With HSE06+BSE, we obtain for CaHSCl in P63mc an EB of the lowest-lying direct exciton of 1.294 eV, a lowest bright exciton energy of 4.002 eV and a BSE refractive index at 589 nm of 1.926.
Calculations on Ca3Ru2Ga9 in Immm with DFT (r2SCAN) yield a shear modulus G of 50.6 GPa, a Young modulus of 126 GPa, a Poisson's ratio of 0.25, a theoretical density of 6.23 g/cm³, a bulk modulus of elasticity of 82.7 GPa and a universal anisotropy of 0.26.
With DFT (PBEsol), we obtain for MoZnN2 in P63/mmc ((10-10)-plane biaxial strain: -1.5%) a calculated minimum direct band gap of 1.615 eV.
Calculations on In on Ga's site next to Zn on Ga's site in wurtzite GaN in P63mc with hybrid DFT (HSE06) yield a complex binding energy for In_{Ga}^{0} + Zn_{Ga}^{0} ⇌ (In_{Ga}–Zn_{Ga})^{0} (positive means attraction) of 0.04 eV and a complex binding energy for In_{Ga}^{0} + Zn_{Ga}^{-} ⇌ (In_{Ga}–Zn_{Ga})^{-} (positive means attraction) of -0.01 eV.